Simulation summary

Crystal; Symmetry; Theory; Result
Sr6GaSi2; Immm; DFT (r2SCAN); "average atomic basin volume of strontium from Bader analysis 26.1 Å3; average atomic basin volume of gallium from Bader analysis 62.5 Å3; average atomic basin volume of silicon from Bader analysis 44.4 Å3"
PtVS2; R-3m; DFT (r2SCAN); "average atomic basin volume of platinum from Bader analysis 20.1 Å3; average atomic basin volume of vanadium from Bader analysis 8.5 Å3; average atomic basin volume of sulfur from Bader analysis 17.1 Å3"
WPt3; I4/mmm; DFT (r2SCAN); "average atomic basin volume of tungsten from Bader analysis 12.8 Å3; average atomic basin volume of platinum from Bader analysis 16.0 Å3"
IrAu2Sn4; C2/m; DFT (r2SCAN); "average atomic basin volume of iridium from Bader analysis 22.5 Å3; average atomic basin volume of gold from Bader analysis 24.8 Å3; average atomic basin volume of tin from Bader analysis 21.7 Å3"
Cs3AcV2S8; P-3m1; r2SCAN+rVV10; "average atomic basin volume of cesium from Bader analysis 39.3 Å3; average atomic basin volume of actinium from Bader analysis 24.4 Å3; average atomic basin volume of vanadium from Bader analysis 9.8 Å3; average atomic basin volume of sulfur from Bader analysis 36.8 Å3"
RbMgFe2Br8; P1; r2SCAN+U+rVV10; "average atomic basin volume of rubidium from Bader analysis 30.6 Å3; average atomic basin volume of magnesium from Bader analysis 6.0 Å3; average atomic basin volume of iron from Bader analysis 13.4 Å3; average atomic basin volume of bromine from Bader analysis 37.2 Å3"
Cs2Rb3F6; C2/m; DFT (r2SCAN); "average atomic basin volume of cesium from Bader analysis 35.5 Å3; average atomic basin volume of rubidium from Bader analysis 26.2 Å3; average atomic basin volume of fluorine from Bader analysis 18.8 Å3"
La6InBi; P4/mmm; DFT (r2SCAN); "average atomic basin volume of lanthanum from Bader analysis 29.7 Å3; average atomic basin volume of indium from Bader analysis 41.1 Å3; average atomic basin volume of bismuth from Bader analysis 42.7 Å3"
LaMgNiFeO6; Pc; r2SCAN+U; "average atomic basin volume of lanthanum from Bader analysis 16.4 Å3; average atomic basin volume of magnesium from Bader analysis 5.2 Å3; average atomic basin volume of nickel from Bader analysis 7.9 Å3; average atomic basin volume of iron from Bader analysis 6.5 Å3; average atomic basin volume of oxygen from Bader analysis 11.8 Å3"
HfGa2Ge; I4/mmm; DFT (r2SCAN); "average atomic basin volume of hafnium from Bader analysis 14.6 Å3; average atomic basin volume of gallium from Bader analysis 17.0 Å3; average atomic basin volume of germanium from Bader analysis 19.6 Å3"
Sc2CoNiGa4; Amm2; DFT (r2SCAN); "average atomic basin volume of scandium from Bader analysis 11.2 Å3; average atomic basin volume of cobalt from Bader analysis 15.7 Å3; average atomic basin volume of nickel from Bader analysis 15.8 Å3; average atomic basin volume of gallium from Bader analysis 17.1 Å3"
Mg3CuSi2; Pnma; DFT (r2SCAN); "average atomic basin volume of magnesium from Bader analysis 6.8 Å3; average atomic basin volume of copper from Bader analysis 20.8 Å3; average atomic basin volume of silicon from Bader analysis 34.0 Å3"